First-principles data

When Y5CuBi3 (P-62m) is calculated with r2SCAN+rVV10, the plasma energy ħω_p is 2.35 eV, the √⟨v_F²⟩ is 2.79 ×10⁵ m/s, the bulk resistivity × electron mean free path is 27.4 ×10⁻¹⁶ Ω m², the ω_p,min is 1.78 eV, the Drude plasma energy (maximum over directions) is 3.20 eV and the resistivity–mean free path product along the best axis is 16.8 ×10⁻¹⁶ Ω m².
When SnSr₄Si₃ (Pmm2) is calculated with r2SCAN, the plasma energy ħω_p is 2.24 eV, the √⟨v_F²⟩ is 4.18 ×10⁵ m/s, the bulk resistivity × electron mean free path is 44.7 ×10⁻¹⁶ Ω m², the ω_p,min is 1.05 eV, the Drude plasma energy (maximum over directions) is 2.99 eV and the resistivity–mean free path product along the best axis is 25.9 ×10⁻¹⁶ Ω m².
When Fe₃TiHf₂ (P4/mmm) is calculated with r2SCAN, the plasma energy ħω_p is 3.43 eV, the √⟨v_F²⟩ is 4.63 ×10⁵ m/s, the bulk resistivity × electron mean free path is 21.1 ×10⁻¹⁶ Ω m², the ω_p,min is 3.12 eV, the Drude plasma energy (maximum over directions) is 3.57 eV and the resistivity–mean free path product along the best axis is 19.1 ×10⁻¹⁶ Ω m².
We ran r2SCAN+rVV10 on SnSr₂N (Cmcm) and found that its plasma energy ħω_p is 3.72 eV, its √⟨v_F²⟩ is 7.65 ×10⁵ m/s, its bulk resistivity × electron mean free path is 31.6 ×10⁻¹⁶ Ω m², its ω_p,min is 0.44 eV, its Drude plasma energy (maximum over directions) is 5.83 eV and its resistivity–mean free path product along the best axis is 14.5 ×10⁻¹⁶ Ω m².
When Ga₃Mo₄Zr₂C₃ (C2/c) is calculated with r2SCAN, the plasma energy ħω_p is 2.47 eV, the √⟨v_F²⟩ is 2.69 ×10⁵ m/s, the bulk resistivity × electron mean free path is 23.2 ×10⁻¹⁶ Ω m², the ω_p,min is 1.84 eV, the Drude plasma energy (maximum over directions) is 2.82 eV and the resistivity–mean free path product along the best axis is 18.2 ×10⁻¹⁶ Ω m².
We ran r2SCAN+rVV10 on RhGeS3 (P21/m) and found that its plasma energy ħω_p is 1.94 eV, its √⟨v_F²⟩ is 2.73 ×10⁵ m/s, its bulk resistivity × electron mean free path is 39.5 ×10⁻¹⁶ Ω m², its ω_p,min is 1.48 eV, its Drude plasma energy (maximum over directions) is 2.41 eV and its resistivity–mean free path product along the best axis is 27.5 ×10⁻¹⁶ Ω m².
When Au₂Ag₃Mg₂ (C2/m) is calculated with r2SCAN, the plasma energy ħω_p is 7.06 eV, the √⟨v_F²⟩ is 11.7 ×10⁵ m/s, the bulk resistivity × electron mean free path is 11.9 ×10⁻¹⁶ Ω m², the ω_p,min is 6.69 eV, the Drude plasma energy (maximum over directions) is 7.47 eV and the resistivity–mean free path product along the best axis is 10.9 ×10⁻¹⁶ Ω m².
When Al₆Cu₅Rh (Cmmm) is calculated with r2SCAN, the plasma energy ħω_p is 5.07 eV, the √⟨v_F²⟩ is 8.28 ×10⁵ m/s, the bulk resistivity × electron mean free path is 17.1 ×10⁻¹⁶ Ω m², the ω_p,min is 4.64 eV, the Drude plasma energy (maximum over directions) is 5.71 eV and the resistivity–mean free path product along the best axis is 13.7 ×10⁻¹⁶ Ω m².
We ran r2SCAN on CoHfAs (Pnma) and found that its plasma energy ħω_p is 0.83 eV, its √⟨v_F²⟩ is 2.33 ×10⁵ m/s, its bulk resistivity × electron mean free path is 183 ×10⁻¹⁶ Ω m², its ω_p,min is 0.68 eV, its Drude plasma energy (maximum over directions) is 0.97 eV and its resistivity–mean free path product along the best axis is 133 ×10⁻¹⁶ Ω m².
We ran r2SCAN on ZnPd₈Ca₃ (R3m) and found that its plasma energy ħω_p is 3.52 eV, its √⟨v_F²⟩ is 3.73 ×10⁵ m/s, its bulk resistivity × electron mean free path is 16.2 ×10⁻¹⁶ Ω m², its ω_p,min is 3.31 eV, its Drude plasma energy (maximum over directions) is 3.62 eV and its resistivity–mean free path product along the best axis is 15.7 ×10⁻¹⁶ Ω m².
When Mg7ZnIn12 (P-1) is calculated with r2SCAN, the plasma energy ħω_p is 6.19 eV, the √⟨v_F²⟩ is 9.52 ×10⁵ m/s, the bulk resistivity × electron mean free path is 13.0 ×10⁻¹⁶ Ω m², the ω_p,min is 6.02 eV, the Drude plasma energy (maximum over directions) is 6.48 eV and the resistivity–mean free path product along the best axis is 11.9 ×10⁻¹⁶ Ω m².
We ran r2SCAN on Co₅MnTi₄ (P4/mmm) and found that its plasma energy ħω_p is 3.31 eV, its √⟨v_F²⟩ is 3.46 ×10⁵ m/s, its bulk resistivity × electron mean free path is 16.5 ×10⁻¹⁶ Ω m², its ω_p,min is 2.88 eV, its Drude plasma energy (maximum over directions) is 3.51 eV and its resistivity–mean free path product along the best axis is 14.9 ×10⁻¹⁶ Ω m².